Hf₃Mn₂In (Cmmm) by HSE06 (remark: doubtful: a missing or small moment may come from starting with too little spin, or none) => minimum optical phonon frequency ω_min at the Γ point (imaginary modes negative) 68.48 1/cm
Cu3PS4 (P-43m) by BLYP => minimum optical phonon frequency ω_min at the Γ point (imaginary modes negative) 69.02 1/cm
ordered Ta₁.₅Nb₀.₅Cr (P4/mmm), lattice parameters set to Ta₃NbMo₂ values by PBEsol => minimum optical phonon frequency ω_min at the Γ point (imaginary modes negative) 43.10 1/cm
In₄BAs₄Sb (R3m) by r2SCAN => minimum optical phonon frequency ω_min at the Γ point (imaginary modes negative) 32.39 1/cm